DFT results

When triclinic V4LiO10 (P1, No. 1) is calculated with r2SCAN+U shifted to the HSE06 gap, the long-wavelength refractive index is 2.05, the high-frequency relative permittivity is 4.19, the 589 nm refractive index is 2.25, the Δn (long-wavelength limit) is 0.191, the birefringence Δn at 589 nm is 0.444 and the threshold energy for direct absorption of 1 per micrometer is 2.19 eV.
When rhombohedral ScAgS2 (R3m, No. 160) (element: Ag) is calculated with r2SCAN+rVV10, harmonic, the square root of the one-axis MSD of silver atoms at 298 K from vdW-corrected r²SCAN is 0.259 Å.
We ran r2SCAN+rVV10 with HSE06 band edges on a Se-site vacancy in triclinic GaSe2 (P1, No. 1) (site 1a at 0.5 0.89 0.24) (remark: From another starting structure this defect rearranged the whole cell, so a lower form exists, its energies are upper limits, and its levels may be wrong) and found that its unpaired electron count at charge 0 is 0.00, its unpaired electron count at charge -1 is 1 and its unpaired electron count at charge -2 is 0.00.
We ran r2SCAN+rVV10 on triclinic C18H20CuN4O6 (P-1, No. 2) and found that its shear modulus of elasticity is 5.9 GPa, its tensile modulus is 15.6 GPa, its ν is 0.32, its mass per unit volume is 1.65 g/cm3, its incompressibility K is 10.1 GPa and its universal elastic anisotropy index is 6.7.
When a random alloy of Ca0.375Sr0.625SnO3 (Pnma) is calculated with r²SCAN, the formation energy from the elements is -2.5 eV/atom.
We ran GGA-PBEsol on MgPbSSe (P4/mmm) and found that its bulk modulus B0 is 61 GPa.
We ran GGA-PBEsol on RbKZn2As2 (P-3m1) and found that its single-crystal elastic constant C13 is 9.83 GPa, its single-crystal elastic constant C33 is 44.33 GPa, its single-crystal elastic constant C44 is 15.50 GPa, its Poisson's ratio νH in the Hill approximation is 0.218, its speed of sound (longitudinal, polycrystalline) is 4.029 km/s and its transverse acoustic velocity vT in polycrystalline form is 2.419 km/s.
When conduction electrons in monoclinic RbSbO2 (C2/c, No. 15) is calculated with r2SCAN + SOC, the maximum power factor divided by relaxation time at room temperature is 4.6 ×10¹⁰ W/(m K² s), the maximum power factor divided by relaxation time at 600 K is 12 ×10¹⁰ W/(m K² s) and the maximum power factor divided by relaxation time at 900 K is 22 ×10¹⁰ W/(m K² s).
When monoclinic YEr2CeN4 (P2/m, No. 10) is calculated with r²SCAN, the mean atomic volume is 15 Å³ per atom.
When monoclinic Ga2In5Y4 (P2/m, No. 10) is calculated with r²SCAN, the elastic modulus c44 is 64.9 GPa, the elastic modulus c55 is 19.0 GPa, the elastic modulus c66 is 64.5 GPa, the elastic modulus c15 is -14.5 GPa, the elastic modulus c25 is -2.8 GPa and the elastic modulus c35 is 7.5 GPa.
We ran HSE on cubic BiRb3Se3 (P2_13, No. 198) and found that its calculated smallest direct band-gap energy Eg,dir is 2.89 eV, its calculated band gap with SOC is 2.54 eV and its calculated lowest direct bandgap including spin-orbit interaction is 2.54 eV.
We ran r2SCAN+rVV10 on tetragonal Ag4SeS (I4_1md, No. 109) and found that its density-of-states mass of conduction electrons is 0.24 m₀, its effective density of states in the conduction band at room temperature is 3e+18 cm^-3, its spacing of the two lowest CBs is 1.44 eV, its hole mass is 1.0 m₀, its hole DOS effective mass is 1.6 m₀ and its effective density of states at the valence band edge at room temperature is 5.1e+19 cm^-3.
We ran PET-OMAD-S (machine-learned potential) on monoclinic BiSbSe3 (C2/m, No. 12) (remark: doubtful: it relaxed to a cell whose proportions differ from the given one's by over 8%) and found that its formation energy from the elements is 0.0 eV/atom.
We ran r2SCAN + SOC on orthorhombic Ga2Ba3N4 (Pnna, No. 52) and found that its VB spin splitting is 0.00 meV, its coefficient α of the SOC-induced valence-band spin splitting is 0.00 eV Å, its conduction-band spin splitting is 0.00 meV and its conduction-band spin-splitting coefficient α is 0.00 eV Å.
When Cs4P2Se9 (C2/c) is calculated with r²SCAN, the formation energy from the elements is -0.8 eV/atom.
We ran r2SCAN+rVV10 on orthorhombic SnCd2As4 (Pnma, No. 62) and found that its maximum phonon frequency is 262 cm-1, its average phonon wavenumber is 139 cm-1, its θD (from mean phonon frequency) is 267 K, its width of the largest phonon bandgap is 18 cm-1, its ZPE is 25.9 meV atom⁻¹ and its cv at 298 K is 0.259 J/g·K.
When cubic Sc2Ca3Ge3O12 (Ia-3d, No. 230) is calculated with r²SCAN, the one-dimensional rms displacement of Ca atoms at 298 K is 0.079 Å, the one-dimensional rms displacement of Sc atoms at 298 K is 0.065 Å, the one-dimensional rms displacement of Ge atoms at 298 K is 0.061 Å and the one-dimensional rms displacement of O atoms at 298 K is 0.077 Å.
We ran r2SCAN+rVV10 on triclinic C15H18ClNO (P-1, No. 2) and found that its first-neighbor distance r(C–H) is 1.08 Å, its shortest C–C bond length is 1.34 Å, its first-neighbor distance r(O–N) is 1.43 Å and its first-neighbor distance r(C–Cl) is 1.75 Å.
We ran DFT-LDA on trigonal Ga4SrBaO8 (P-31m, No. 162) and found that its formation energy from the elements is -2.6 eV/atom.
We ran r2SCAN shifted to the HSE06 gap on rhombohedral Rb3GeF7 (R-3m, No. 166) and found that its refractive index at 589 nm (E ⊥ c) is 1.41 and its RI at 589 nm (along c) is 1.42.
We ran HSE06 + SOC on conduction electrons in normal spinel TiMg2O4 (Fd-3m, No. 227) (remark: The electrons are so heavy that they may hop rather than move in bands, which the calculation assumes) and found that its Seebeck coefficient at 900 K and a carrier concentration of 1e+18 cm⁻³ is -930 μV K⁻¹, its Seebeck coefficient at 900 K and a carrier concentration of 1e+19 cm⁻³ is -732 μV K⁻¹, its Seebeck coefficient at 900 K and a carrier concentration of 1e+20 cm⁻³ is -534 μV K⁻¹ and its Seebeck coefficient at 900 K and a carrier concentration of 1e+21 cm⁻³ is -335 μV K⁻¹.
We ran r2SCAN+rVV10 with HSE06 band edges on an interstitial H atom in monoclinic NbSeCl3 (P2/c, No. 13) and found that its E_ZPL (electron capture, initial charge +1) is 0.97 eV, its structural relaxation energy after a defect of charge +1 captures an electron is 0.23 eV, its ⟨ħω⟩ (e⁻ capture, initial q = +1) is 32 meV, its HR factor S, lower limit (e⁻ capture, charge state +1) is 7.3, its classical barrier height Eb for radiationless electron capture at defect charge +1 is 0.58 eV and its photoluminescence peak energy for radiative recombination of a conduction-band electron with the defect in charge state +1 is 0.74 eV.
We ran r²SCAN on rhombohedral CoFe3Y2 (R-3m, No. 166) and found that its net spin moment is 1.1 μ_B/atom.
We ran r2SCAN+rVV10 on monoclinic Bi14O34S5 (C2, No. 5) and found that its net spin moment is 0.0 μ_B/atom.